{"formula": "V4W4Ta", "sg": "No. 139", "xc": "r2SCAN+rVV10", "unit-cell volume [Å³]": 266.2, "number of formula units Z": 2}
{"formula": "Cs4SeS5", "sg": "No. 8", "xc": "DFT-PBEsol", "unit-cell volume (20 atoms) [Å³]": 664.0}
{"formula": "ZrS2", "sg": "No. 186", "xc": "rVV10", "unit-cell volume (Z = 2) [Å³]": 140.1}
{"formula": "Nb2Sn2Pb4O13", "sg": "No. 44", "xc": "MACE-MPA-0 (machine-learned potential)", "unit-cell volume (Z = 2) [Å³]": 627.9}
{"formula": "ZnTe", "sg": "F-43m", "xc": "r2SCAN+D3(BJ)", "unit-cell volume (Z = 4) [Å³]": 222.4}
{"formula": "Pd2AgZn", "sg": "Fm-3m", "xc": "DFT (r2SCAN)", "unit-cell volume (16 atoms) [Å³]": 240.9, "volume per atom [Å³]": 15.05}
{"formula": "MoTaCN", "sg": "No. 8", "xc": "DFT-PBEsol", "unit-cell volume (8 atoms) [Å³]": 83.60}
{"formula": "MgSrBa", "sg": "No. 216", "xc": "rSCAN", "unit-cell volume (Z = 4) [Å³]": 642.5}